1. ScHf$_4$N$_4$ (space group I4/m, tetragonal): HISS unit cell volume 229.9 Å³, number of atoms in the cell 18
2. beta′-TiNi$_2$Al: RPBE unit cell volume 208.3 Å³, number of formula units Z 4, volume per atom 13.02 Å³
3. SiO$_2$ (space group I-4m2, tetragonal): MACE-MPA-0 (machine-learned potential) unit cell volume (30 atoms) 643.2 Å³, volume per atom 21.44 Å³
4. TaIrCoCu (space group F-43m, cubic): vdW-DF-cx unit cell volume (16 atoms) 215.3 Å³, volume per atom 13.46 Å³
5. BaLa$_2$O$_4$ (space group Fd-3m, cubic): HSE06 unit cell volume 1146 Å³, number of atoms in the cell 56
6. C28H26N2O4Ti (space group C2): r2SCAN+rVV10 unit cell volume 1133 Å³, number of atoms in the cell 122
7. HfZrSi$_2$S$_8$ (space group P422, tetragonal): PET-MAD-S 1.6 (machine-learned potential) unit cell volume (12 atoms) 222.8 Å³
8. Co$_3$Cu$_4$ (space group I4/mmm, tetragonal): r²SCAN unit cell volume 156.8 Å³, number of atoms in the cell 14
9. Sc7GaAl24N32 (space group Cmm2): r2SCANh unit cell volume 1441 Å³, number of formula units Z 2
10. Y$_2$HfCu$_6$ (space group P6/mmm, hexagonal): PET-OMat-S (machine-learned potential) unit cell volume (Z = 1) 153.6 Å³
11. Sc$_3$In$_2$N$_5$ (space group Immm, orthorhombic): r²SCAN unit cell volume 237.7 Å³, number of formula units Z 2
12. wurtzite HgS: PBEsol+U unit cell volume (Z = 2) 102.1 Å³, volume per atom 25.52 Å³
13. KSnSb (space group P6$_3$mc, hexagonal): PET-OMAD-S+D3(BJ) (machine-learned potential) unit cell volume 200.4 Å³, number of formula units Z 2, volume per atom 33.40 Å³
14. ZrPtSn2S8 (space group C2/m): PET-OMAD-S (machine-learned potential) unit cell volume 530.6 Å³, number of formula units Z 2
15. Rb2HfO3 (space group Pnma): r2SCAN0 unit cell volume (Z = 4) 549.1 Å³
16. C$_{22}$H$_{18}$Ag$_4$N$_4$O$_8$ (space group P-1, triclinic): r2SCAN+rVV10 unit cell volume (56 atoms) 535.4 Å³
17. spinel CdAl$_2$S$_4$: WC unit cell volume 1078 Å³, number of atoms in the cell 56, volume per atom 19.25 Å³
18. alpha-NaFeO2-type SrHfN$_2$ (space group R-3m, rhombohedral): r²SCAN unit cell volume (hexagonal axes) 170.7 Å³, number of formula units Z 3
19. GaAlO$_3$ (space group R-3, rhombohedral): PBEsol unit cell volume (hexagonal axes, 30 atoms) 274.2 Å³
20. ZrAuZn (space group Amm2, orthorhombic): PBEsol unit cell volume 103.2 Å³, number of atoms in the cell 6, volume per atom 17.20 Å³
21. PbCl2-type SrF$_2$: PBE unit cell volume 184.3 Å³, number of atoms in the cell 12, volume per atom 15.36 Å³
22. TiPd$_5$Si (space group P4/mmm, tetragonal): r²SCAN unit cell volume (Z = 1) 104.5 Å³
23. TlAsF$_6$ (space group R-3, rhombohedral): r2SCAN+SOC unit cell volume (hexagonal axes) 362.9 Å³, number of atoms in the cell 24
24. Cs$_4$ZnBeSn$_2$Te$_8$ (space group Cc, monoclinic): r2SCAN+rVV10 unit cell volume 2548 Å³, number of atoms in the cell 64